Computed values

With hybrid DFT (HSE06), we obtain for La on Zr's site next to La on Zr's site in monoclinic ZrO2 (P21/c) (remark: the host may rearrange around La_Zr–La_Zr(+2)) a metastable E(2+/+) - E_VBM of 0.40 eV and a metastable E_CBM - E(2+/+) of 4.80 eV.

With PBE0, we obtain for a complex of magnesium substituting for zinc and sulfur substituting for oxygen in ZnO a metastable E(2+/+) - E_VBM of 0.49 eV and a metastable E(+/0) - E_VBM of 0.37 eV.